DFT results

compound; symmetry; case; functional; remark; result
monoclinic Ca3Hf2ZrP6; C2/m; -; r2SCAN; -; "interband ε2 at 0.5 eV 1.0; interband ε2 at 0.75 eV 0.23; interband ε2 at 1 eV 3.5; interband ε2 at 1.25 eV 17; interband ε2 at 1.5 eV 19; interband ε2 at 2 eV 15"
rhombohedral Be7SiN6; R-3m; -; r2SCAN; -; net magnetic moment μ 0.00 μ_B/atom
HgZn4SeTe4; Cm; +0.75% biaxial strain in the (001) plane; DSH; -; calculated minimum direct energy gap 1.627 eV
ZrIrCuSn; F-43m; 119Sn Mössbauer spectrum; r2SCAN; -; "Sn isomer shift relative to CaSnO3 or SnO2 1.20 mm/s; tin quadrupole splitting Δ 0.00 mm/s"
natrite (Na2CO3); -; (101) face, terminated by NaCO2 over O, from the bulk band edges; HSE06; -; surface EA -0.15 eV
tetragonal RbSr3N8; P4/nmm; -; HSE06; -; calculated energy gap 0.00 eV
monoclinic BaAl2Si2O8; P21/c; at T = 300 K; r2SCAN; -; "phonon frequency below which 50% of the heat is carried 48 cm⁻¹; phonon frequency below which 90% of the heat is carried 271 cm⁻¹"
orthorhombic AgAu2; Immm; dilute-limit Hf incorporation; r2SCAN; "it replaces Ag; with a chemical potential of -0.12 eV for the replaced atom"; ΔH_sol (elemental solute reference) -1.36 eV
La3TiSb5; P63/mcm; (0001) surface, ending in half a plane of TiSb2 over La3Sb3; r²SCAN+rVV10; -; surface energy 1.05 J/m²
SrY2Se4; Cmcm; -; r²SCAN+rVV10; -; "high-frequency edge of the phonon DOS 255 cm⁻¹; highest zone-center longitudinal optical phonon frequency 255 cm⁻¹; phonon band center 132 cm⁻¹; first-moment Debye temperature 254 K; largest frequency gap in the phonon band structure 0 cm⁻¹; zero-point energy 24.6 meV/atom"
orthorhombic GeOF2; Pnna; -; r²SCAN+rVV10; -; "mean Ge on-site force constant 657 N/m; mean O on-site force constant 319 N/m; mean F on-site force constant 193 N/m"
orthorhombic K2MnTe2; Ibam; at T = 300 K; r²SCAN+rVV10; -; "phonon frequency below which 50% of the heat is carried 23 cm⁻¹; phonon frequency below which 90% of the heat is carried 69 cm⁻¹"